Simulation summary

[r2SCAN] tetragonal Ga4Ti2Dy (I4/mmm, #139): crystal density = 7.24 g/cm3, signed distance to the hull of all other phases (positive above) = 20 meV atom⁻¹, D(E_F) = 0.51 per eV per atom
[r2SCAN] tetragonal Al4GaP5 (I-4m2, #119): crystal density = 2.701 g/cm3, average nearest-neighbor distance = 2.367 Å, length of lattice vector a = 3.869 Å, cell parameter along the c axis = 27.31 Å, mean P-site bond distance (CN = 4) = 2.368 Å
[r²SCAN+rVV10] glassy SiZrOxNy (Si:Zr = 78:22, O:N = 79:21) (remark: a learned potential made the glass): volumetric mass density = 3.20 g/cm3
[r2SCAN] Ti5CuSb2 (I4/mcm): crystal density = 6.53 g/cm3, signed distance to the hull of all other phases (positive above) = 17 meV atom⁻¹, cohesion energy = 4.50 eV per atom, D(E_F) = 0.81 per eV per atom